When AgSbSn (#216) is calculated with PET-OMAD-S (machine-learned potential), the volume of the unit cell (Z = 4) is 304.7 Å³ and the volume per atom is 25.39 Å³.

When Cs₂HPbSb (#11) is calculated with r2SCAN, the volume of the unit cell (10 atoms) is 403.2 Å³.

We ran PBEsol on BiMn₄Rh₄Sb₃ (#215) and found that its volume of the unit cell is 221.0 Å³ and its number of atoms in the cell is 12.

We ran rev-vdW-DF2 on C₂HgN₂O₂ (#64) and found that its volume of the unit cell (Z = 4) is 432.8 Å³.

When RhS₆Ta₃ (#182) is calculated with r2SCAN, the volume of the unit cell is 346.4 Å³ and the number of atoms in the cell is 20.

We ran r2SCAN on Na3TmSi2O7 (P63) and found that its volume of the unit cell (Z = 6) is 1034 Å³ and its volume per atom is 13.25 Å³.

When NiO₆Sr₂Te (#87) is calculated with r2SCAN (remark: not the ground state), the volume of the unit cell is 247.4 Å³ and the number of formula units Z is 2.

We ran MACE-MPA-0 (machine-learned potential) on Cr₂Ga₂Lu (#139) and found that its volume of the unit cell (10 atoms) is 168.6 Å³ and its volume per atom is 16.86 Å³.

We ran AM05 on GeHfO₈Zr₂ (#8) and found that its volume of the unit cell is 322.1 Å³ and its number of formula units Z is 2.

We ran r2SCAN+rVV10 on Ba₂O₆PbTi (#225) and found that its volume of the unit cell (40 atoms) is 559.6 Å³.

When tetragonal CuO₂Sr is calculated with HSE06, the volume of the unit cell (Z = 1) is 52.88 Å³.

When C40 vanadium disilicide is calculated with PBEsol, the volume of the unit cell is 112.1 Å³ and the number of formula units Z is 3.